Compound & Space group & Theory & Remark & Result \\
\hline
orthorhombic ZrTi$_{4}$Ni$_{2}$ & Cmmm & DFT (r2SCAN) & - & mean Bader basin volume V$_{Bader}$ of Zr 17.8 Å^3; mean Bader basin volume V$_{Bader}$ of Ti 13.7 Å^3; mean Bader basin volume V$_{Bader}$ of Ni 20.2 Å^3 \\
orthorhombic Cs$_{2}$TlCl$_{5}$ & Pnma & r2SCAN+rVV10 & - & energy above the ground-state hull 0.0 meV per atom; E$_{coh}$ 3.05 eV atom⁻¹; ρ$_{calc}$ 4.20 g/cm^3; heat of formation with spin-orbit effects included -1.729 eV atom⁻¹ \\
tetragonal CaSn$_{2}$Bi & P4/mmm & r2SCAN+rVV10 & - & interband part of Im ε(ω) at a photon energy of 3 eV 8.0; interband part of Im ε(ω) at a photon energy of 5 eV 5.2 \\
BiSbTe3 & P21/m & r2SCAN+SOC & The undoped crystal's own electrons and holes change the coefficient by 10 μV/K or more up to 10¹⁸ per cm³ at 300 K, up to 10²⁰ at 600 K and up to 10²⁰ at 900 K, and the second set's often at heavier doping and lower temperature too. Those values, of which some even have their sign reversed, hang on the gap, and on giving electrons and holes the same relaxation time. r2SCAN usually makes a gap too narrow. HSE06 gives these bands a gap of 0.33 eV & intrinsic σ/τ along the most conductive axis at 300 K 0.058 ×10¹⁸ per Ω m s; intrinsic σ/τ along the most conductive axis at 600 K 1.6 ×10¹⁸ per Ω m s; intrinsic σ/τ along the most conductive axis at 900 K 5.3 ×10¹⁸ per Ω m s; intrinsic conductivity per relaxation time σ/τ at 300 K along the second most conductive axis 0.053 ×10¹⁸ per Ω m s; intrinsic conductivity per relaxation time σ/τ at 600 K along the second most conductive axis 1.2 ×10¹⁸ per Ω m s; intrinsic conductivity per relaxation time σ/τ at 900 K along the second most conductive axis 3.9 ×10¹⁸ per Ω m s \\